Calculated properties

Within PBEsol, InGaAs2 (space group P-4m2) is found to have a conventional cell volume of 202.9 Å³, a number of atoms in the cell of 8 and a volume per atom of 25.37 Å³.
GaAlAsSb (space group P3m1) was studied in r2SCAN, where its conventional cell volume equals 103.3 Å³ and its number of formula units Z equals 1.